Computed values

CaFe2O4-type BaLa2O4 was studied in DFT (r2SCAN), where its unit cell volume equals 501.8 Å³ and its number of formula units Z equals 4. Within hybrid DFT (HSE06), Mg2NbN3 [C2/c] is found to have a conventional cell volume (Z = 4) of 292.3 Å³. Within DFT (r2SCAN), tetragonal C1 Te1 U1 [P4/nmm] is found to have a conventional cell volume (Z = 2) of 127.1 Å³. Within DFT (PBEsol), YNbO4 [P-4m2] is found to have a unit-cell volume (6 atoms) of 67.57 Å³. Within Stillinger-Weber (force field), rhombohedral Hg7 Se5 Te2 [R3m] is found to have a volume of the unit cell (hexagonal axes) of 1246 Å³ and a number of formula units Z of 3. trigonal Al2 Ca1 Ge2 [P-3m1] was studied in PBE+D3(BJ), where its unit cell volume (Z = 1) equals 105.2 Å³ and its volume per atom equals 21.04 Å³. cubic Ge1 Mn1 Rh1 Ti1 [F-43m] was studied in DFT (r2SCAN), where its cell volume V equals 209.8 Å³ and its number of formula units Z equals 4. orthorhombic Br1 Cl3 Ge1 Rb2 [Fmm2] was studied in DFT (PBEsol), where its cell volume (28 atoms) equals 890.8 Å³ and its volume per atom equals 31.81 Å³. Within r2SCAN+rVV10, orthorhombic Ba1 P3 Sn1 Y1 [Cmcm] is found to have a conventional cell volume of 641.8 Å³, a number of atoms in the cell of 24 and a volume per atom of 26.74 Å³. Within MACE-MPA-0 (machine-learned potential), cubic Mg2 O6 Ti1 Zr1 [Fm-3m] is found to have a volume of the unit cell of 507.5 Å³, a number of atoms in the cell of 40 and a volume per atom of 12.69 Å³. Within PET-MAD-S 1.6 (machine-learned potential), tetragonal Cr3 Mo1 O12 [P4] (remark: doubtful: it relaxed to a cell whose proportions differ from the given one's by over 8%) is found to have a cell volume of 208.9 Å³, a number of formula units Z of 1 and a volume per atom of 13.06 Å³. Ni2NbAl [Fm-3m] was studied in DFT (r2SCAN), where its unit cell volume (16 atoms) equals 210.4 Å³. BaSrBiI [R3m] was studied in r2SCAN+rVV10, where its conventional cell volume (hexagonal axes, Z = 3) equals 517.8 Å³. Within DFT (r2SCAN), zincblende gallium monoarsenide is found to have a conventional cell volume of 182.0 Å³ and a number of formula units Z of 4. orthorhombic caesium lead fluoride [Amm2] was studied in SevenNet-0 (machine-learned potential), where its cell volume equals 462.3 Å³ and its number of formula units Z equals 4. monoclinic In1 Rh4 Sc2 Zn1 [C2/m] was studied in DFT (r2SCAN), where its unit cell volume (Z = 2) equals 249.3 Å³ and its volume per atom equals 15.58 Å³. tetragonal C5 Ge1 Si4 [I-4] was studied in DFT (PBEsol), where its cell volume V equals 212.6 Å³ and its number of formula units Z equals 2. Within WC, Cu2SSe [P3m1] is found to have a unit cell volume of 149.5 Å³ and a number of atoms in the cell of 8. triclinic Ag1 Ga1 S5 Zn3 [P1] was studied in hybrid DFT (HSE06), where its conventional cell volume (20 atoms) equals 414.2 Å³. Within DFT (r2SCAN), rhombohedral Ge5 Si1 Sn1 [R-3m] is found to have a volume of the conventional unit cell (hexagonal axes, 42 atoms) of 958.9 Å³. cubic Ge1 Ti1 [F-43m] was studied in DFT (PBE), where its unit cell volume (8 atoms) equals 199.9 Å³. BaNiBi2 [Cmcm] was studied in DFT (PBEsol), where its unit cell volume (16 atoms) equals 446.7 Å³. Mn2HgPo4 [Fd-3m] was studied in DFT (r2SCAN), where its unit cell volume (56 atoms) equals 1822 Å³ and its volume per atom equals 32.53 Å³. monoclinic As2 Er1 Fe1 Nd1 [C2/m] was studied in DFT (PBE), where its conventional cell volume equals 417.0 Å³ and its number of atoms in the cell equals 20. Within optB86b-vdW, orthorhombic Ag2 Ca1 S4 Si1 [I222] is found to have a unit-cell volume of 333.6 Å³ and a number of formula units Z of 2. Within PET-OMAD-S+D3(BJ) (machine-learned potential), monoclinic Br1 Cl5 I2 Pt2 [Cm] is found to have a conventional cell volume of 466.2 Å³, a number of formula units Z of 2 and a volume per atom of 23.31 Å³. Within r2SCAN+U, trigonal Mn3 O6 V1 [P-3m1] is found to have a volume of the unit cell (Z = 2) of 225.4 Å³. Within DFT (PBEsol), TiV6Ga [Amm2] is found to have a conventional cell volume of 216.2 Å³ and a number of formula units Z of 2. orthorhombic Al1 Na3 P2 [Ibam] was studied in vdW-DF-C09, where its cell volume V equals 530.5 Å³ and its number of formula units Z equals 4. trigonal Pb3 Pt2 [P-3m1] was studied in DFT (PBEsol), where its cell volume V (Z = 1) equals 118.7 Å³. Within vdW-DF2, tetragonal Co1 Cu2 Sc1 [P4/mmm] is found to have a volume of the conventional unit cell (4 atoms) of 57.92 Å³. Within DFT (r2SCAN), tetragonal S1 Se1 Zn2 [I4_1/amd] is found to have a cell volume V of 280.6 Å³ and a number of formula units Z of 4.